Calculated properties

DFT (r2SCAN) run on La2Ir4InSi3 in P-4m2 finished: quadrupole coupling size (In) = 110 MHz, highest NQR line (In) = 18.3 MHz
DFT (r2SCAN) run on Li-natrolite (Li₂Al₂Si₃O₁₀·2H₂O) finished: quadrupole coupling size (Al) = 2.60 MHz, highest NQR line (Al) = 0.714 MHz
DFT (r2SCAN) run on Pt₅Zn₂Ge in Pbam finished: quadrupole coupling size (Ge) = 41.5 MHz, highest NQR line (Ge) = 6.86 MHz
r2SCAN+rVV10 run on C12H14Cl2N2Zn in C2/c finished: quadrupole coupling size (Zn) = 6.10 MHz, highest NQR line (Zn) = 1.70 MHz, field gradient Vzz (Cl) = 10.1 ×10²¹ V/m², field gradient's asymmetry (Cl) = 0.35, quadrupole coupling size (Cl) = 20.0 MHz, highest NQR line (Cl) = 10.2 MHz
DFT (r2SCAN) run on ScZnIn₂ in Cmcm finished: quadrupole coupling size (Zn) = 4.84 MHz, highest NQR line (Zn) = 1.29 MHz, field gradient Vzz (In) = -6.70 ×10²¹ V/m², field gradient's asymmetry (In) = 0.70, quadrupole coupling size (In) = 125 MHz, highest NQR line (In) = 20.0 MHz
DFT (r2SCAN) run on LiBaEuO₃ in Cmcm finished: quadrupole coupling size (Ba) = 24.7 MHz, highest NQR line (Ba) = 12.4 MHz
DFT (r2SCAN) run on LiMo₂SbO₈ in C2/c finished: quadrupole coupling size (Mo) = 5.54 MHz, highest NQR line (Mo) = 1.58 MHz, field gradient Vzz (Sb) = -35.2 ×10²¹ V/m², field gradient's asymmetry (Sb) = 0.33, quadrupole coupling size (Sb) = 462 MHz, highest NQR line (Sb) = 136 MHz
r2SCAN+rVV10 run on RbKMgCl₄ in I4mm finished: quadrupole coupling size (K) = 0.702 MHz, highest NQR line (K) = 0.351 MHz, field gradient Vzz (Mg) = -0.36 ×10²¹ V/m², field gradient's asymmetry (Mg) = 0.00, quadrupole coupling size (Mg) = 1.73 MHz, highest NQR line (Mg) = 0.519 MHz
DFT (r2SCAN) run on TiSi2-type titanium digermanide finished: quadrupole coupling size (Ge) = 49.8 MHz, highest NQR line (Ge) = 8.17 MHz
r2SCAN+rVV10 run on ScTaS₄ in C2/m finished: quadrupole coupling size (Ta) = 1395 MHz, highest NQR line (Ta) = 294 MHz
DFT (r2SCAN) run on Nb₄NiGe in P4/mcc finished: quadrupole coupling size (Ni) = 21.3 MHz, highest NQR line (Ni) = 10.6 MHz, field gradient Vzz (Ge) = 11.2 ×10²¹ V/m², field gradient's asymmetry (Ge) = 0.00, quadrupole coupling size (Ge) = 53.0 MHz, highest NQR line (Ge) = 8.84 MHz
r2SCAN+rVV10 run on CsRbAgBi in P2₁/m finished: quadrupole coupling size (Rb) = 4.72 MHz, highest NQR line (Rb) = 2.38 MHz, field gradient Vzz (Ag) = -18.7 ×10²¹ V/m², field gradient's asymmetry (Ag) = 0.04, field gradient Vzz (Bi) = -24.5 ×10²¹ V/m², field gradient's asymmetry (Bi) = 0.78
DFT (r2SCAN) run on NaHS3 in P21 finished: quadrupole coupling size (H) = 0.084 MHz, highest NQR line (H) = 0.067 MHz
r2SCAN+U run on Be3Mn4Si3O12S in P-43n finished: quadrupole coupling size (O) = 2.94 MHz, highest NQR line (O) = 0.785 MHz, field gradient Vzz (S) = 0.097 ×10²¹ V/m², field gradient's asymmetry (S) = 0.02, quadrupole coupling size (S) = 0.162 MHz, highest NQR line (S) = 0.081 MHz
r2SCAN+rVV10 run on C₁₄H₈AsF₈N₃S in C2/c finished: quadrupole coupling size (S) = 28.9 MHz, highest NQR line (S) = 14.8 MHz
r2SCAN+rVV10 run on C₁₁H₈BrN₃O in P1̄ finished: quadrupole coupling size (Br) = 549 MHz, highest NQR line (Br) = 275 MHz
DFT (r2SCAN) run on TaMnCoIr in Pmmm finished: quadrupole coupling size (Mn) = 15.6 MHz, highest NQR line (Mn) = 4.56 MHz, field gradient Vzz (Co) = 1.20 ×10²¹ V/m², quadrupole coupling size (Co) = 12.2 MHz, highest NQR line (Co) = 2.59 MHz
r2SCAN+rVV10 run on C₄H₆ClN₃Zn in P2₁/c finished: quadrupole coupling size (Cl) = 24.9 MHz, highest NQR line (Cl) = 12.5 MHz
r2SCAN+rVV10 run on Rb₂BaMgCl₆ in P2₁/c finished: quadrupole coupling size (Ba) = 5.01 MHz, highest NQR line (Ba) = 2.52 MHz, field gradient Vzz (Mg) = 0.168 ×10²¹ V/m², field gradient's asymmetry (Mg) = 0.46, quadrupole coupling size (Mg) = 0.809 MHz, highest NQR line (Mg) = 0.234 MHz
r2SCAN+rVV10 run on C14H11ClN4O2S in P-1 finished: quadrupole coupling size (Cl) = 70.2 MHz, highest NQR line (Cl) = 35.2 MHz
DFT (r2SCAN) run on Ca₂ZrPt₇P₃ in I4̄m2 finished: quadrupole coupling size (Zr) = 1.49 MHz, highest NQR line (Zr) = 0.448 MHz
DFT (r2SCAN) run on LiCaMgSiN₃ in C2/m finished: quadrupole coupling size (Ca) = 2.77 MHz, highest NQR line (Ca) = 0.590 MHz, field gradient Vzz (Mg) = -1.64 ×10²¹ V/m², field gradient's asymmetry (Mg) = 0.10, quadrupole coupling size (Mg) = 7.90 MHz, highest NQR line (Mg) = 2.37 MHz
r2SCAN+U run on CrAm₂SbO₇ in Imma finished: quadrupole coupling size (Sb) = 156 MHz, highest NQR line (Sb) = 45.9 MHz
DFT (r2SCAN) run on BaLaIr4Ge4 in P4/mmm finished: quadrupole coupling size (La) = 51.5 MHz, highest NQR line (La) = 11.0 MHz